Formula & Space group & Functional & Result \\
\hline
In₄Ba₅Te₄S₇ & #44 & optB86b-vdW & E_f -1.38 eV per atom \\
Cu₂S₃ & #166 & r2SCAN+D3(BJ) & ρ 5.060 g/cc; mean nearest-neighbour distance 2.344 Å; lattice parameter along the a axis 3.435 Å; unit-cell parameter c 21.52 Å; mean first-shell distance at the S site 2.385 Å \\
AlZn₂Rh & #139 & r²SCAN & lightness (L*) 72; CIE a* 2; CIELAB yellow-blue coordinate b* 0.00; C*_ab 2 \\
Cr(SO4)2Cl & C2/m & r2SCAN+U+rVV10 & average volume per atom 13.4 Å3/atom \\